First-principles data

Within r2SCAN, Ni5W2B3 glass (remark: a learned potential made the glass; this method failed its lab check) is found to have a thermal conductivity (electron + phonon) at 100 K of 1.91 W/mK, a thermal conductivity (electron + phonon) at 150 K of 2.74 W/mK, a thermal conductivity (electron + phonon) at 200 K of 3.52 W/mK, a thermal conductivity (electron + phonon) at 250 K of 4.29 W/mK, a thermal conductivity (electron + phonon) at 400 K of 6.56 W/mK and a thermal conductivity (electron + phonon) at 500 K of 8.07 W/mK.